Task: estimate the r2SCAN+rVV10 result for As4Te3 (R-3m, rhombohedral) (remark: metallic, and in good metals electrons carry most of the heat).
Answer: longitudinal elastic wave velocity (vl) 3.36 km/s, shear-wave speed cs 1.90 km/s, average sound velocity 2.11 km/s, θD 212 K and lower limit of lattice thermal conductivity 0.45 W/m·K